PBEsol predicts that monoclinic Si2Se3O (C2, No. 5) has a unit cell volume of 278.0 Å³, a number of atoms in the cell of 12 and a volume per atom of 23.16 Å³.